Simulation summary

Within r2SCAN meta-GGA, Sc4Mo4Sn3Ge (I4mm, tetragonal) is found to have a volume of the unit cell of 470.2 Å³ and a number of formula units Z of 2.
CsCdSb (P63/mmc) was studied in r2SCAN meta-GGA, where its unit cell volume equals 245.4 Å³ and its number of atoms in the cell equals 6.
Within DFT (PBEsol), SrCaHfNbO6 (I-4, tetragonal) is found to have a conventional cell volume (Z = 2) of 256.1 Å³.
Within r2SCAN meta-GGA, SrCa3Zr4O12 (Pm, monoclinic) is found to have a unit cell volume of 264.2 Å³ and a number of atoms in the cell of 20.
Ti2CN (Cmmm, orthorhombic) was studied in DFT (PBE), where its unit cell volume equals 316.0 Å³, its number of formula units Z equals 8 and its volume per atom equals 9.874 Å³.
Within rVV10, Sn2BiTaO6 (Pmm2) is found to have a unit-cell volume (10 atoms) of 169.9 Å³.
C16H4Cl4N4 (P-1, triclinic) was studied in rVV10, where its volume of the conventional unit cell equals 347.2 Å³ and its number of atoms in the cell equals 28.
NaI3O8 (P-4) was studied in r2SCAN meta-GGA, where its volume of the unit cell equals 383.0 Å³ and its number of atoms in the cell equals 24.
Within r2SCAN meta-GGA, UPdAs2 (P4/nmm, tetragonal) is found to have a unit cell volume (Z = 2) of 154.8 Å³.
Na2Ru3Rh3B4 (P6/mmm) was studied in r2SCAN meta-GGA, where its unit cell volume equals 154.9 Å³, its number of formula units Z equals 1 and its volume per atom equals 12.91 Å³.
gamma-titanium aluminide (P4/mmm, tetragonal) was studied in DFT (PBEsol), where its unit cell volume (2 atoms) equals 31.59 Å³.
SrMo2N2 (P-3m1) was studied in DFT (PBEsol), where its cell volume V equals 64.65 Å³ and its number of formula units Z equals 1.